Computed values

Within r²SCAN, Li4Pt3Si (#155) is found to have a distance to the convex hull of 0.0 meV/atom, a cohesive energy per atom of 4.26 eV per atom, a total DOS at the Fermi energy of 0.27 per eV per atom, an unenhanced Sommerfeld coefficient γ of 5.12 mJ/(mol K²), a D_calc of 9.39 g/cm3 and a DFT+SOC formation energy of -0.730 eV per atom.

Ba5Bi3 (P63/mcm) was studied in r²SCAN+rVV10, where its lattice vibrational entropy at 50 K equals 116.8 J/(mol K), its lattice vibrational entropy at 100 K equals 232.8 J/(mol K), its lattice vibrational entropy at 200 K equals 364.8 J/(mol K), its lattice vibrational entropy at 298 K equals 443.2 J/(mol K), its lattice vibrational entropy at 600 K equals 582.4 J/(mol K) and its lattice vibrational entropy at 1000 K equals 684.0 J/(mol K).

Within r²SCAN, harmonic, Ta3Au2C2 (P-3m1) is found to have an ω_upper/ω_lower of the lowest phonon gap (r2SCAN, 1 if none) of 2.63, a r2SCAN zero-point vibrational energy of 49.2 meV/atom and a vibrational contribution to the entropy at 298 K using the r²SCAN functional of 217.7 J/(mol K).

Ni3Ag2Cu2 (C2/m) was studied in PBEsol+DMFT, where its electronic specific-heat coefficient γ equals 31.899 mJ/(mol K²).